Simulation summary

r2SCAN run on HfCuGe [P6_3/mmc] finished: distance to the convex hull = 71 meV per atom, cohesion energy = 5.19 eV atom⁻¹, DOS at EF = 0.31 per eV per atom, unrenormalised electronic heat capacity coefficient = 2.22 mJ/(mol K²), theoretical density = 11 g cm⁻³, spin-orbit-corrected formation energy per atom = -0.476 eV atom⁻¹
r2SCAN run on Zr4RuZn3 [P4/mmm] finished: distance to the convex hull = 16 meV per atom, cohesion energy = 4.59 eV atom⁻¹, DOS at EF = 0.31 per eV per atom, unrenormalised electronic heat capacity coefficient = 5.84 mJ/(mol K²), theoretical density = 7.60 g cm⁻³